r2SCAN meta-GGA predicts that lithium zinc thiophosphate (LiZnPS4) (I-4, tetragonal) has a shear modulus of 16.9 GPa, a modulus of elasticity in tension of 43.4 GPa, a Poisson's ratio (μ) of 0.29, a calculated density of 2.57 g cm⁻³, a bulk modulus (K) of 33.6 GPa and an elastic anisotropy (universal index) of 1.2. r2SCAN+rVV10 with HSE06 band edges predicts that a missing silicon atom in Na3SiSe4 (P21/c, monoclinic) (site 4e at 0.11 0.22 0.03, in the growth that favours it most) (remark: further charges may be stable) has an energy of formation for net charge 0 with the electron chemical potential at the VBM of 0.87 eV, an energy of formation for net charge -1 with the electron chemical potential at the VBM of 2.78 eV and an energy of formation for net charge -2 with the electron chemical potential at the VBM of 5.11 eV. HSE06 hybrid DFT predicts that a complex of a strontium atom occupying a hafnium lattice site and an yttrium atom occupying a hafnium lattice site in ordered Hf0.5Zr0.5O2 (Pc, monoclinic) (an ordered alloy) (remark: the host may rearrange around Sr_Hf–Y_Hf(+2); the host may rearrange around Sr_Hf–Y_Hf(+1)) has a transition level ε(+2/+1) measured from the VBM of 0.42 eV and a transition level ε(+2/+1) measured down from the CBM of 5.16 eV. r2SCAN meta-GGA predicts that EuCuOTe (P4/nmm, tetragonal) has a Fermi-level density of states g(EF) in the presence of SOC of 0.93 per eV per atom. r2SCAN+rVV10 with HSE06 band edges gives TiO2(100) (P42/mnm) grown on AgGaTe2(110) (I-42d) a VBO (TiO2 relative to AgGaTe2) of -2.89 eV and a CBO (TiO2 relative to AgGaTe2) of -0.58 eV. r2SCAN meta-GGA predicts that the (10-11) surface of corundum-type V2O3 (R-3c) (7.9 Å film) (remark: doubtful) has a surface energy γ of 1.75 J/m2. r2SCAN+rVV10 gives LiTa8Mo4N16 (P4/mmm, tetragonal) a bulk modulus of 329 GPa. r2SCAN + SOC predicts that free holes in orthorhombic cesium lead bromide (Pnma, orthorhombic) has a S (900 K, doping 1e+18 cm⁻³) of 776 uV/K, a S (900 K, doping 1e+19 cm⁻³) of 578 uV/K, a S (900 K, doping 1e+20 cm⁻³) of 379 uV/K and a S (900 K, doping 1e+21 cm⁻³) of 182 uV/K. r2SCAN meta-GGA predicts that Zr3MoVRuSi3 (Pm) has an average nearest-neighbor distance around Ru (CN = 12) of 2.861 Å and an average nearest-neighbor distance around V (CN = 12) of 2.872 Å. r2SCAN+rVV10 with HSE06 band edges gives F on Te's site in AgAlTe2 (I-42d) (in the growth that favours it most) a formation energy for EF in the middle of the band gap of 2.35 eV. r2SCAN meta-GGA predicts that SmCu2Sn2 (P4/nmm, tetragonal) has a R(450 nm) of 54 %, a R(550 nm) of 55 %, a R(633 nm) of 54 % and a R(650 nm) of 54 %. r2SCAN+U gives BaCoO2 (P3121, trigonal) (at 300 K) an upper cut-off frequency enclosing 50% of the integrated spectral thermal conductivity κ(ω) for 100 nm grains of 46 cm^-1 and an upper cut-off frequency enclosing 90% of the integrated spectral thermal conductivity κ(ω) for 100 nm grains of 142 cm^-1.